First-principles data

Q: What does r²SCAN+U give for Cu₂Mn₃Ti(PO₄)₆ (P1, #1)?
A: The electron density-of-states effective mass is 5.8 m_e, the effective conduction band density of states (300 K) is 3.5e+20 cm^-3, the energy offset of the next same-spin conduction band is 0.41 eV, the exchange splitting between the conduction band minima of the two spin channels is 1.76 eV, the valence-band hole effective mass is 8.1 m_e and the mh* (DOS) is 5.7 m_e.

Q: What does DFT-r2SCAN give for Tb₄Co₂C₃ (P2/m, #10)?
A: The Tb 5d orbital occupancy per atom is 2.0, the Co 3d orbital occupancy per atom is 7.7, the EF-referenced center of mass of the occupied Co 3d partial DOS is -2.31 eV, the C 2p orbital occupancy per atom is 3.4 and the EF-referenced center of mass of the occupied C 2p partial DOS is -2.79 eV.

Task: estimate the r²SCAN+rVV10 result for Fm-3m YH2(111) on P42/nmc HfO2(101).
Answer: shortest film–substrate distance 2.09 Å and interface dipole (ID) -0.543 eV

Q: What does r²SCAN with HSE06 band edges give for an In-on-Cu antisite (InCu) in Cu₂In₂SeS₃ (C2, #5) (defect formation energy minimized over growth conditions) (remark: further charges may be stable)?
A: The formation energy with the Fermi level at midgap is 0.60 eV.

Task: estimate the DFT-PBEsol result for Mg₂PbSnTe₄ (P2/m, #10).
Answer: frequency of the lowest Γ-point optical mode (negative values denote imaginary frequencies) 33.64 cm⁻¹

Task: estimate the DFT-r2SCAN result for La₂SnO₂ (I4/mmm, #139).
Answer: real part of the dielectric constant at a wavelength of 633 nm 2.9 and optical dielectric constant (imaginary part, 633 nm) 0.43

Task: estimate the PET-MAD-S 1.6 (machine-learned potential) result for Ti₅Cu (Cmmm, #65) (remark: without LO-TO splitting).
Answer: top zone-centre optical mode 247 cm⁻¹

Task: estimate the G0W0@r²SCAN (with r²SCAN's spin-orbit coupling added) result for CaY2Te4 (R-3m).
Answer: calculated lowest direct G₀W₀ quasiparticle gap including SOC 2.75 eV and smallest vertical gap minus band gap by single-shot GW including spin-orbit effects 0.71 eV

Q: What does DFT-r2SCAN give for Sc₆AgIn₅ (Cmmm, #65) (remark: metallic, and in good metals electrons carry most of the heat)?
A: The bulk/shear modulus ratio is 2.10, the longitudinal wave velocity is 4.49 km s⁻¹, the transverse sound velocity is 2.42 km s⁻¹, the Debye sound velocity vD is 2.71 km s⁻¹, the θ_Debye is 288 K and the minimum lattice thermal conductivity is 0.66 W m-1 K-1.

Task: estimate the DFT-r2SCAN result for the BaHf₂F₁₁(0 1 0) surface (Ibam, #72) (top layer F, then 2 F).
Answer: azimuthally averaged tensile surface stress 0.2 N/m

Task: estimate the r²SCANh result for NaLaHg₂Ti₄O₁₂ (Imm2, #44).
Answer: calculated Eg^dir 3.04 eV, calculated band gap with SOC 2.98 eV, density 6.91 g/cm³ and E_compound − E_competing phases 26 meV/atom

Q: What does vdW-DF give for HfZrS2Te2 (P-3m1) (+1.5% biaxial strain in the (0001) plane)?
A: The frequency of the lowest Γ-point optical mode (negative values denote imaginary frequencies) is 12.56 cm⁻¹.